First-principles data

Q: What does r²SCAN give for a neutral zirconium vacancy in NTi₂Zr (No. 65) (zirconium chemical potential at its upper limit)?
A: The unrelaxed defect formation energy is 4.81 eV and the change in total magnetization is 0.0 Bohr magnetons.

Q: What does r²SCAN give for a neutral germanium vacancy in CoGe₂La (No. 63) (Ge-rich chemical potential, lattice site 4c, frac. coords. [0, 0.46, 0.25])?
A: The unrelaxed defect formation energy is 2.05 eV and the change in total magnetization is 0.2 Bohr magnetons.